With r²SCAN, we obtain for cubic Mo-Cr-Ga compound MoCr₄Ga (F-43m, cubic) a formation enthalpy of 0.22 eV per atom.